{"compound": "MoPtAgAl", "space_group": "F-43m", "method": "DFT (PBEsol)", "remark": "doubtful: the cell is unstable against strain in DFT", "elastic constant C11 [GPa]": 178.2, "elastic constant C12 [GPa]": 193.2, "elastic constant C44 [GPa]": 92.54}
{"compound": "MnTe2 (manganese ditelluride)", "space_group": "P-3m1", "method": "DFT-LDA", "elastic constant C11 [GPa]": 84.19, "elastic constant C12 [GPa]": 24.17, "elastic constant C13 [GPa]": 32.79, "elastic constant C33 [GPa]": 55.31, "elastic constant C44 [GPa]": 17.66, "Poisson's ratio (Hill average)": 0.309}